According to DFT-HSE06, tetragonal HfCa<sub>2</sub>GeO<sub>6</sub> (space group I4/m, #87) has a unit-cell volume of 230.9 Å³ and a number of atoms in the cell of 20.

According to MACE-MPA-0 (machine-learned potential), tetragonal Pt<sub>2</sub>CoFe<sub>2</sub>Mn (space group P4mm, #99) has a unit cell volume (Z = 1) of 78.84 Å³ and a volume per atom of 13.14 Å³.

According to PET-OMat-S+D3(BJ) (machine-learned potential), monoclinic Al<sub>2</sub>GaSc<sub>2</sub>InN<sub>6</sub> (space group Cm, #8) has a cell volume (24 atoms) of 303.3 Å³ and a volume per atom of 12.64 Å³.

According to r2SCAN+rVV10, tetragonal In<sub>4</sub>Sb<sub>3</sub>As (space group I-42m, #121) has a unit-cell volume of 527.0 Å³, a number of atoms in the cell of 16 and a volume per atom of 32.94 Å³.

At the DFT-PBE level, V2FeZn3 (space group P63/mmc) shows a cell volume of 325.7 Å³ and a number of atoms in the cell of 24.

At the DFT-r2SCAN level, BaMgAg2Au (space group Imm2) shows a cell volume V (10 atoms) of 249.0 Å³.

At the r2SCAN+D3(BJ) level, MoReS2Se2 (space group P-6m2) shows a conventional cell volume of 112.3 Å³, a number of formula units Z of 1 and a volume per atom of 18.71 Å³.

At the DFT-r2SCAN level, BaCa3Au2 (space group C2/m) shows a unit-cell volume (24 atoms) of 813.6 Å³.